According to r²SCAN, La$_3$SnO$_2$ (I4/mmm) has a total spin moment of 0.00 μB per formula unit.
According to GGA-PBE, FeCo2O4 (Fd-3m) (remark: other calculations of this phase find no net moment) has a total spin moment of 4.00 μB per formula unit.
According to r²SCAN+rVV10, ZrMnP$_2$S (Pmmn) has a total spin moment of 0.00 μB per formula unit.
According to r²SCAN, EuZnH$_4$ (P2$_1$/m) has a total spin moment of 7.00 μB per formula unit.
At the r²SCAN level, Mg$_{12}$Ti$_3$CO$_{13}$N (P3m1) (remark: the magnetic order is undecided) shows a total spin moment of 0.59 μB per formula unit.
According to BLYP, MnS (Fm-3m) (remark: not the ground state) has a total spin moment of 4.79 μB per formula unit.
According to HSE, Sr$_7$Mo$_4$O$_{19}$ (C2/m) has a total spin moment of 0.00 μB per formula unit.
According to MS1, Zr$_2$Co$_3$NiSi$_4$ (C222) (remark: another spin order may be lower) has a total spin moment of 1.08 μB per formula unit.
According to r²SCAN, EuCuTeO$_6$ (P-31c) has a total spin moment of 0.00 μB per formula unit.
At the PBE+U level, SmLaRh$_2$Ni$_2$ (Imm2) (remark: another spin order may be lower) shows a total spin moment of 5.89 μB per formula unit.
According to r²SCAN, Sr$_3$Au$_2$O$_4$ (P4$_2$/nmc) has a total spin moment of 0.00 μB per formula unit.
At the SOGGA level, Zn$_3$Ru$_2$OsF$_{18}$ (P3) (remark: doubtful: the cell isn't fully relaxed; another spin order may be lower) shows a total spin moment of 6.0 μB per formula unit.